DFT results

DFT (r2SCAN) gives Ag2Po (P21/c) a density of states at the Fermi level of 0.058 per eV per atom.
DFT (r2SCAN) predicts that Mg2Ni9Sr (R-3m, No. 166) has a density of states at the Fermi level of 0.78 per eV per atom.
DFT (r2SCAN) gives La6NRu2 (P2_1/c, No. 14) a density of states at the Fermi level of 0.76 per eV per atom.
DFT (r2SCAN) gives Th2SbN2 (I4/mmm) a density of states at the Fermi level of 0.18 per eV per atom.
DFT (r2SCAN) predicts that Ge3InSr4 (Pmm2, No. 25) has a density of states at the Fermi level of 0.23 per eV per atom.
r2SCAN+rVV10 predicts that AsNaTe2Zr2 (R-3m, No. 166) has a density of states at the Fermi level of 0.30 per eV per atom.
DFT (r2SCAN) predicts that As3CaRh6Si (P-6m2, No. 187) has a density of states at the Fermi level of 0.43 per eV per atom.
DFT (r2SCAN) gives Cu3La2 (Cmce, No. 64) a density of states at the Fermi level of 0.70 per eV per atom.
r2SCAN+rVV10 gives Sb2Si2Y5 (Cmce, No. 64) a density of states at the Fermi level of 0.70 per eV per atom.
DFT (r2SCAN) gives Cu2HfP2 (P-3m1, No. 164) a density of states at the Fermi level of 0.10 per eV per atom.
DFT (r2SCAN) predicts that P3Ti4 (I-43d, No. 220) has a density of states at the Fermi level of 0.62 per eV per atom.
DFT (r2SCAN) gives Sr2Pt4GaSb3 (P-4m2) a density of states at the Fermi level of 0.49 per eV per atom.
DFT (r2SCAN) predicts that Rh2ZnSi (P4/mmm) has a density of states at the Fermi level of 0.33 per eV per atom.
DFT (r2SCAN) gives Au6GaIn2 (P-3m1, No. 164) a density of states at the Fermi level of 0.33 per eV per atom.
DFT (r2SCAN) gives Pt4Sn3Y2Zn (P-4m2, No. 115) a density of states at the Fermi level of 0.48 per eV per atom.
DFT (r2SCAN) gives CoNi (I4_1/amd, No. 141) a density of states at the Fermi level of 0.76 per eV per atom.
DFT (r2SCAN) predicts that CaAgSn3 (Cm) has a density of states at the Fermi level of 0.27 per eV per atom.
DFT (r2SCAN) gives CuPd7Sb2 (I4/mmm, No. 139) a density of states at the Fermi level of 0.35 per eV per atom.
DFT (r2SCAN) gives Ni4Si4Y3 (Immm, No. 71) a density of states at the Fermi level of 0.61 per eV per atom.
DFT (r2SCAN) gives Sr2MnCu3As4 (P-4m2) a density of states at the Fermi level of 0.14 per eV per atom.
DFT (r2SCAN) predicts that AlCa3Mg2 (P4/mmm, No. 123) has a density of states at the Fermi level of 0.63 per eV per atom.
DFT (r2SCAN) gives CuPd4Pt3 (C2/m, No. 12) a density of states at the Fermi level of 1.36 per eV per atom.
DFT (r2SCAN) predicts that Hf2ZrSnN (Cmcm) has a density of states at the Fermi level of 0.46 per eV per atom.
r2SCAN+U gives Ba4Fe3O10 (I4/mmm, No. 139) a density of states at the Fermi level of 0.12 per eV per atom.
r2SCAN+rVV10 gives AgAuBa4I2 (P2/m, No. 10) a density of states at the Fermi level of 0.22 per eV per atom.
DFT (r2SCAN) predicts that AuC3Nb4 (P6_3/mmc, No. 194) has a density of states at the Fermi level of 0.48 per eV per atom.
DFT (r2SCAN) predicts that Ba2Ge2Sr (P4/mbm, No. 127) has a density of states at the Fermi level of 0.95 per eV per atom.
DFT (r2SCAN) predicts that FeMnPt3 (C2/c, No. 15) has a density of states at the Fermi level of 0.52 per eV per atom.
DFT (r2SCAN) predicts that In2PdPt3Y2 (P3m1, No. 156) has a density of states at the Fermi level of 0.57 per eV per atom.
DFT (r2SCAN) predicts that DyPdGa (Pnma) has a density of states at the Fermi level of 0.54 per eV per atom.
DFT (r2SCAN) predicts that Ca6RhAu5 (Immm) has a density of states at the Fermi level of 0.58 per eV per atom.
r2SCAN+rVV10 gives Cl6CsRe (R-3, No. 148) a density of states at the Fermi level of 0.48 per eV per atom.